Simulation summary

formula & functional & remark & total thermal conductivity (300 K) [W/m-K] & electronic thermal conductivity κ$_{e}$ at T = 300 K [W/m-K] & κ$_{ph}$ at 300 K [W/m-K] \\
\hline
W$_{55}$Mo$_{40}$N$_{5}$ glass & r2SCAN & a learned potential made the glass; some cells are partly ordered; this method failed its lab check & 6.21 & 5.60 & 0.60 \\